Calculated properties

DFT-r2SCAN gives orthorhombic CsBaInI4 (P212121, no. 19) a volume of 47.6 Å^3/atom.
DFT-PBE predicts that rhombohedral ordered Li2Se0.5S0.5 (R-3m, no. 166) ((1,1) superlattice) has a volume of 16.7 Å^3/atom.
r2SCAN+rVV10 gives orthorhombic BaCdAl (Pnma, no. 62) a theoretical density of 5.31 g/cm^3, an E_hull (compound itself excluded from the hull) of 54 meV atom⁻¹, a cohesive energy of 2.72 eV per atom and a density of states at the Fermi level of 0.77 per eV per atom.
DFT-r2SCAN predicts that orthorhombic zinc tetracyanoplatinate (Pccm, no. 49) has a high-frequency relative permittivity of 2.76, a lowest zone-center optical phonon frequency of 38 cm^-1 and a top of the phonon spectrum at Γ with the LO–TO correction applied of 2291 cm^-1.
DFT-PBE gives Hf3TiC4 (Pm-3m) a formation energy per atom of -0.93 eV per atom.
DFT-PBEsol gives cubic CoCuAg2 (Fm-3m, no. 225) a formation energy per atom of 0.39 eV per atom.
r2SCAN's bands fitted to HSE06's (with spin-orbit coupling) predicts that Bi2S3 (R-3m) (temperature: 300, bands: hse06, carriers: electrons, doping: 19) has a bandgap of the input band structure (HSE06 with SOC) of 0.67 eV.
r2SCAN linear response, mean field gives orthorhombic Rb2CrSe2 (Ibam, no. 72) (transition: Néel) a T_N^MFA (linear response) of 610 K.
DFT-HSE06 predicts that MnCl2 (Pnnm) has a maximum magnetic moment on an individual atom of 4.49 μ_B, a spontaneous magnetization of 0.00 T and an energy gain of the FM state over the most stable alternative spin configuration of -33 meV per magnetic atom.
DFT-PBEsol predicts that rhombohedral YTlTe2 (R-3m, no. 166) has a bulk modulus of 36 GPa.
r2SCAN+rVV10 predicts that monoclinic CsLa3O2N2 (Cm, no. 8) has a formation energy per atom of -2.23 eV per atom.
HSE06@PBE gives antifluorite Na2Se (Fm-3m) (at 1 GPa) a calculated electronic band gap of 3.08 eV.
r2SCAN+D4 predicts that triclinic GaH2Br5 (P1, no. 1) has a theoretical density of 3.52 g/cm^3 and an E_hull (compound itself excluded from the hull) of 13 meV atom⁻¹.
DFT-PBEsol predicts that trigonal ordered Sn0.25Si0.75 (P3m1, no. 156) (remark: without LO-TO splitting) has a highest Γ-point phonon frequency of 457 cm^-1.
DFT-r2SCAN gives LaMg2RuO6 (P21) a maximum magnetic moment on an individual atom of 1.52 μ_B, a spontaneous magnetization of 0.00 T and an energy gain of the FM state over the most stable alternative spin configuration of -23 meV per magnetic atom.
PBE0 predicts that MgO (F-43m) has a calculated electronic band gap of 5.77 eV. Experiment gives MgO (Fm-3m) a band gap of 7.8 eV (direct).
r2SCAN+rVV10 predicts that trigonal Y3ScS2Cl4 (P3m1, no. 156) has a theoretical density of 3.73 g/cm^3, an E_hull (compound itself excluded from the hull) of 9 meV atom⁻¹, a cohesive energy of 5.22 eV per atom and a density of states at the Fermi level of 0.37 per eV per atom.
DFT (LDA) predicts that orthorhombic WRe3AlB4 (Imm2, no. 44) has an absorption length at 30.4 nm (TDDFT) of 33.6 nm, an absorption length at 58.4 nm (TDDFT) of 6.0 nm, a R(30.4 nm) from TDDFT of 0.42 % and a R(58.4 nm) from TDDFT of 37.4 %.
DFT-r2SCAN gives rhombohedral NiCoO2 (R-3m, no. 166) a formation energy per atom of -1.12 eV per atom.
DFT-r2SCAN predicts that arsenopyrite-type RuSbTe (P21/c) (temperature: 300) has a LTC in the direction of easiest heat flow at 300 K from the phonon Boltzmann equation at the r2SCAN level of 18.86 W/m-K, a lattice thermal conductivity along the least conductive direction at 300 K (r2SCAN) of 16.59 W/m-K, a ratio of the largest to the smallest principal lattice thermal conductivity at 300 K calculated with r2SCAN of 1.1, a lattice contribution to the thermal conductivity at 300 K (directional average, single isotope per element, r2SCAN + BTE) of 18.77 W/m-K, a mode-averaged phonon linewidth normalized by frequency at 300 K with the r2SCAN meta-GGA of 0.2 % and a fractional four-phonon contribution to the inverse lifetime of heat-carrying phonons at 300 K from Boltzmann transport theory at the r2SCAN level of 3 %.
DFT-r2SCAN gives LaSb2 (P4/nmm) a theoretical density of 6.81 g/cm^3, an E_hull (compound itself excluded from the hull) of 146 meV atom⁻¹, a cohesive energy of 3.90 eV per atom and a density of states at the Fermi level of 0.85 per eV per atom.
DFT-PBEsol predicts that tetragonal ordered PtGe0.5Si0.5 (P4/mmm, no. 123) (keeping the Ru2GeSi lattice) has a mean nearest-neighbour distance of 2.526 Å and a ⟨dNN⟩ (Pt site, 14-fold coordination) of 2.731 Å.
DFT-HSE06 predicts that Zn2GeON2 (Cmc21) has a calculated electronic band gap of 2.56 eV.
DFT-r2SCAN predicts that rhombohedral NaLaSe2 (R-3m, no. 166) (remark: without LO-TO splitting) has a highest Γ-point phonon frequency of 181 cm^-1.